{"compound": "orthorhombic Ba2ZnSe3", "space_group": "Pnma", "system": "(101) face, top layer Ba, then 2 Se and Se, from the bulk band edges", "method": "HSE06", "surface electron affinity [eV]": 1.26}
{"compound": "monoclinic Ba3PdIn2", "space_group": "C2/c", "method": "r²SCAN", "Vzz(Pd) [×10²¹ V/m²]": -13.5, "(Vxx − Vyy)/Vzz at the Pd site": 0.25, "magnitude of CQ(Pd) [MHz]": 216, "max. NQR freq. (Pd) [MHz]": 63.9, "Vzz(In) [×10²¹ V/m²]": -9.47, "(Vxx − Vyy)/Vzz at the In site": 0.26}
{"compound": "Hf2Ti3Cu2", "space_group": "R3m", "method": "r²SCAN", "partial DOS of Hf 5d states at EF per eV and Hf atom": 0.71, "partial DOS of Ti 3d states at EF per eV and Ti atom": 0.69, "partial DOS of Cu 3d states at EF per eV and Cu atom": 0.14}
{"compound": "hexagonal Rb6ZnS4", "space_group": "P6_3mc", "method": "r²SCAN+rVV10 shifted to the HSE06 gap", "long-wavelength index of refraction": 1.90, "electronic part of the relative permittivity (εel)": 3.62, "index of refraction n for 589 nm light": 1.99, "birefringence Δn at long wavelengths": 0.004, "birefringence (λ = 589 nm)": 0.007, "Abbe coefficient": 10}